DFT results

crystal & symmetry & case & theory & remark & result \\
\hline
NiIr3Co4 & C222 & - & PBEsol+DMFT & - & maximum dynamically screened moment of a d shell in the paramagnetic state 0.653 Bohr magnetons; maximum short-time (τ = 0) d-shell moment 1.612 Bohr magnetons; mass enhancement factor 1.792 \\
RuIr$_{2}$Co & I$\bar{4}$m2 & - & PBEsol+DMFT & - & maximum dynamically screened moment of a d shell in the paramagnetic state 0.399 Bohr magnetons; maximum short-time (τ = 0) d-shell moment 1.560 Bohr magnetons \\
TaW$_{5}$Mo$_{4}$ & P4/mmm & -1.5% (001) biaxial strain & PBEsol+DMFT & - & maximum dynamically screened moment of a d shell in the paramagnetic state 0.099 Bohr magnetons; maximum short-time (τ = 0) d-shell moment 1.714 Bohr magnetons; mass enhancement factor 1.029 \\
TiWAl10 & P312 & +0.5% biaxial strain in the (0001) plane & PBEsol+DMFT & - & maximum dynamically screened moment of a d shell in the paramagnetic state 0.407 Bohr magnetons; maximum short-time (τ = 0) d-shell moment 1.696 Bohr magnetons; mass enhancement factor 1.171 \\
VS$_{2}$H & R3m & - & PBEsol+DMFT & - & maximum dynamically screened moment of a d shell in the paramagnetic state 0.000 Bohr magnetons; maximum short-time (τ = 0) d-shell moment 1.727 Bohr magnetons \\
SrRuCoO$_{6}$ & P312 & - & PBEsol+DMFT & - & maximum dynamically screened moment of a d shell in the paramagnetic state 0.845 Bohr magnetons; maximum short-time (τ = 0) d-shell moment 1.833 Bohr magnetons \\
NbTi2Sn2S10 & C2/m & - & PBEsol+DMFT & - & maximum dynamically screened moment of a d shell in the paramagnetic state 0.140 Bohr magnetons; maximum short-time (τ = 0) d-shell moment 1.653 Bohr magnetons; mass enhancement factor 1.077 \\
NaNiSO$_{4}$F & C2/c & substitutional Li on the Na site, substituted fraction x = 1/4 & PBEsol+DMFT & not the ground state & maximum dynamically screened moment of a d shell in the paramagnetic state 1.902 Bohr magnetons; maximum short-time (τ = 0) d-shell moment 1.928 Bohr magnetons \\
ZrNi$_{4}$Sb & F$\bar{4}$3m & +1.2% (001) biaxial strain & PBEsol+DMFT & - & maximum dynamically screened moment of a d shell in the paramagnetic state 0.138 Bohr magnetons; maximum short-time (τ = 0) d-shell moment 1.008 Bohr magnetons; mass enhancement factor 1.576 \\
Co$_{2}$NiAl & I$\bar{4}$m2 & (100) surface plane, d$_{slab}$ = 7.3 Å & PBEsol+DMFT & - & maximum dynamically screened moment of a d shell in the paramagnetic state 1.410 Bohr magnetons; maximum short-time (τ = 0) d-shell moment 1.782 Bohr magnetons; mass enhancement factor 2.837 \\
CoNi$_{2}$ & - & (001)-oriented slab, t$_{film}$ ≈ 12 Å, surface ∥ parent {111}_cubic & PBEsol+DMFT & - & maximum dynamically screened moment of a d shell in the paramagnetic state 1.449 Bohr magnetons; maximum short-time (τ = 0) d-shell moment 1.816 Bohr magnetons; mass enhancement factor 2.917 \\
cubic perovskite BaMoO3 & Pm-3m & -3% uniaxial strain along [111] & PBEsol+DMFT & - & maximum dynamically screened moment of a d shell in the paramagnetic state 0.560 Bohr magnetons; maximum short-time (τ = 0) d-shell moment 1.792 Bohr magnetons; mass enhancement factor 1.571 \\